Simulation summary

1. Ti3Bi4O12 (space group Pc, monoclinic): r2SCAN+U shear modulus G 55 GPa, Young's modulus (Y) 136 GPa
2. ZnInAsSe (space group R3m): r2SCAN+rVV10 shear modulus G 28 GPa, Young's modulus (Y) 72 GPa
3. chalcopyrite SnCdSb2: r²SCAN shear modulus G 20.3 GPa, Young's modulus (Y) 52 GPa
4. MgSr2Ba2 (space group I4/mmm, tetragonal): r²SCAN shear modulus G 7.5 GPa, Young's modulus (Y) 18.6 GPa, ν 0.25, density 2.94 g/cm^3, incompressibility K 12.3 GPa, universal elastic anisotropy index 0.70